Calculated properties

[LDA+U] SrPbV2O8 in P-3, #147: calculated lowest direct bandgap = 2.450 eV
[r²SCAN] HfTaSi in I4/mmm, #139: 5d orbital population per Hf atom (occupied states) = 3.1, normalized first moment of the occupied Hf 5d projected density of states about EF = -2.11 eV, 5d orbital population per Ta atom (occupied states) = 4.1, normalized first moment of the occupied Ta 5d projected density of states about EF = -2.34 eV, 3p orbital population per Si atom (occupied states) = 3.0, normalized first moment of the occupied Si 3p projected density of states about EF = -3.24 eV
[r²SCAN] K2RbAg3O6 in P2/m, #10: ρ = 4.966 g/cc, mean distance to the closest neighbouring atom = 2.215 angstrom, unit-cell parameter a = 4.740 angstrom, b-axis lattice constant = 5.925 angstrom, lattice parameter c = 7.018 angstrom, conventional unit cell angle β = 98.33 °
[r²SCAN] ordered Ta0.5Nb0.5Ir in P4/mmm, #123: interband ε2 at 3 eV = 26, interband ε2 at 5 eV = 14
[HSE06] CaVSeO6 in P-31c, #163: max abs(m) in V atomic spheres = 0.77 Bohr magnetons
[r2SCAN+rVV10] B4AlSb3As2 in Imm2, #44, +2.25% uniaxial strain along [001], other dimensions held: average DOS within approximately ±0.2 eV of the Fermi level = 0.065 states/eV per atom
[r²SCAN] Sc8Ni7CuP8H in Pm, #6, no spin: E_form = -1.17 eV per atom
[r²SCAN] LaMg7Cu5 in Imm2, #44: width of the hyperbolic frequency range = 0.00 eV, mean ε2 over 800–2500 nm (interband only, no Drude term) = 55
[PET-OMat-S (machine-learned potential)] Nb4W5Co in P4/mmm: C44 = 53.40 GPa, ν_VRH = 0.375, vL (polycrystal) = 4.816 km s⁻¹, transverse acoustic velocity vT in polycrystalline form = 2.151 km s⁻¹, ΘD (elastic) = 284.1 K
[r2SCAN + spin-orbit coupling] C6S4I4 in P-1, #2: bandgap (r2SCAN, SOC included) = 1.16 eV
[r²SCAN] La8PdZn2 in C2/m, #12: average Bader volume per La atom = 30.4 Å^3, average Bader volume per Pd atom = 33.3 Å^3, average Bader volume per Zn atom = 30.9 Å^3
[PET-OMAD-S (machine-learned potential)] CdHg2Te2Se in Cmc2_1, #36: V/N = 32.4 A^3/atom
[r2SCAN and r2SCAN+rVV10] MgCd3S4 in P-43m: low-frequency dielectric constant = 8.1
[r2SCAN+rVV10] Sc4SnTe3 in I4/mmm: ωp = 3.78 eV, Fermi velocity vF (rms) = 5.22 ×10⁵ m/s, electrical resistivity times electron MFP = 18.7 ×10⁻¹⁶ Ω m², min. plasma freq. = 3.37 eV, ωp,max = 3.96 eV, product of bulk resistivity and mean free path (ρ0λ) along the optimal axis = 17.4 ×10⁻¹⁶ Ω m²
[HSE06+BSE] low cristobalite (SiO2): binding energy of the lowest Q = 0 exciton = 1.260 eV, real part of the complex refractive index at 589 nm with excitonic effects = 1.525 [observed: refractive index 1.49 (cristobalite, at 589 nm, single listed index); SiO2 (α-quartz, P3121): exciton binding energy 0.6 eV (single crystal, approximate, absorption edge minus first exciton peak)]
[r2SCAN+rVV10] RbPH in P1, #1: electron mass 9° off the a-axis = 0.48 m_e, electron effective mass along an axis tilted 12 degrees from [1−1−1] = 0.56 m_e, electron effective mass along an axis tilted 3 degrees from [01−1] = 0.60 m_e
[r2SCAN+rVV10] MoSeS in P-3m1, #164, at 600 K: median group velocity of heat-carrying phonons along the direction of highest thermal conductivity = 2.8 km s⁻¹, median lifetime of heat-carrying phonons along the direction of highest thermal conductivity = 16 ps
[r2SCAN+rVV10] RbBiIn2Br6 in R3, #146: V/N = 37.0 A^3/atom
[r²SCAN] (0 1 0)-oriented Sc2Sn2O7 surface in P2_1/c, #14: specific surface energy = 1.25 J m⁻²
[r²SCAN] La2AuZn4Si3 in P-4m2: Bader partial charge averaged over La sites = 1.52 e, Bader partial charge averaged over Au sites = -1.05 e, Bader partial charge averaged over Zn sites = 0.04 e, Bader partial charge averaged over Si sites = -0.71 e
[DD-r2SCANH] AgHS in Pmc2_1, #26: calculated Eg = 2.44 eV
[r²SCAN] Mg2PdCu3 in P6_3/mmc, #194: magnetic moment per atom = 0.00 μB per atom
[r²SCAN] tavorite-type LiAl(PO4)F: hole effective mass at 9° from the b axis = 2.1 m_e, effective mass of holes in a direction inclined at 16° to [101] = 12 m_e, effective mass of holes in a direction inclined at 13° to [10−1] = 23 m_e
[r²SCAN] Zr3Au4Al2 in C2/m, #12: Fermi-level density of states g(EF) in the presence of SOC = 0.45 per eV per atom